formula & symmetry & system & method & defect formation energy at the valence band maximum (q = +1) [eV] & defect formation energy at the valence band maximum (q = 0) [eV] & defect formation energy at the valence band maximum (q = -1) [eV] \\
\hline
RbH2PO3 & P21/c & Ca on Rb's site, site 4e at 0.05 0.02 0.23, in equilibrium with the phases into which the crystal would decompose & r2SCAN with HSE06 band edges & -2.75 & 3.58 & 9.20 \\